DFT results

At the r²SCAN+rVV10 level, the (111) facet of orthorhombic Hf2CuSi4 (space group Cmcm) shows an E_vac − EF of 4.33 eV.
According to r²SCAN+U, SrCaCo(PO4)2 (space group P-1) has a ∂Eg/∂p of -9.8 meV/GPa, a theoretical change in band gap per unit volumetric strain of 0.80 eV, a theoretical change in the smallest direct energy gap per unit volumetric strain of 0.84 eV, a d ln M/d ln V of 0.00 and a K of 81.9 GPa.